formula	space group	method	result
Al3RhN	Pm-3m	PET-OMat-S (machine-learned potential)	unit cell volume (5 atoms) 61.72 Å³
Ta3Al2	Cmmm	r2SCAN	unit cell volume 1015 Å³; number of formula units Z 12
Li2BiNbO6	Amm2, orthorhombic	PBEsol	unit cell volume 297.3 Å³; number of formula units Z 2; volume per atom 14.87 Å³
Rb2Cu2Ti2PN3	Fmm2	PBEsol	unit cell volume 731.5 Å³; number of atoms in the cell 40
InAlPAs	Cc, monoclinic	SevenNet-l3i5+D3(BJ) (machine-learned potential)	unit cell volume 385.6 Å³; number of formula units Z 4; volume per atom 24.10 Å³
NbSiO4	I41md, tetragonal	MACE-MPA-0 (machine-learned potential)	unit cell volume 244.7 Å³; number of atoms in the cell 24
BaTi5Al3	P4/nmm, tetragonal	r2SCAN	unit cell volume 387.9 Å³; number of formula units Z 2
Ba2In3Sn	Cm, monoclinic	r2SCAN+SOC	unit cell volume 399.5 Å³; number of atoms in the cell 12
MgScNi	Cmcm, orthorhombic	r2SCAN	unit cell volume 208.6 Å³; number of formula units Z 4; volume per atom 17.38 Å³
Tl4CeU3S12	Im-3m, cubic	r2SCAN+rVV10	unit cell volume (Z = 2) 1111 Å³
Nb3Cu2Al	P4/mmm, tetragonal	PBEsol	unit cell volume 90.65 Å³; number of formula units Z 1; volume per atom 15.11 Å³
Mg2MnH7	Imm2, orthorhombic	r2SCAN	unit cell volume (20 atoms) 143.8 Å³
Co3Ni2AgAl15	Cm, monoclinic	PBEsol	unit cell volume 596.2 Å³; number of atoms in the cell 42
Hf2Ti2Ge3	C2/m	r2SCAN	unit cell volume (Z = 2) 247.5 Å³; volume per atom 17.68 Å³
MgAg2Mn2O6	R-3, rhombohedral	r2SCAN	unit cell volume (hexagonal axes) 377.8 Å³; number of formula units Z 3
InB2N2P	P3m1, trigonal	SCAN	unit cell volume (6 atoms) 66.29 Å³; volume per atom 11.05 Å³
hübnerite (MnWO4)	-	r2SCAN	unit cell volume (Z = 2) 136.8 Å³
BaB6O	P4/mmm, tetragonal	r2SCAN	unit cell volume (Z = 1) 91.84 Å³
LiMg2SbP	Cmcm, orthorhombic	LDA	unit cell volume 431.8 Å³; number of formula units Z 4; volume per atom 21.59 Å³
Lu3RuGa2Zn3	P-62m	r2SCAN+SOC	unit cell volume 166.5 Å³; number of atoms in the cell 9
KCuMnSe2	Cccm	r2SCAN	unit cell volume (Z = 4) 457.0 Å³
BaAg2SnSe4	I222	HSEsol	unit cell volume 439.7 Å³; number of atoms in the cell 16
Cd2Pb2ZnSe5	R3m, rhombohedral	r2SCAN	unit cell volume (hexagonal axes, Z = 3) 928.4 Å³; volume per atom 30.95 Å³
ZnAl2SiP4	I-42m, tetragonal	r2SCAN+SOC	unit cell volume (16 atoms) 316.0 Å³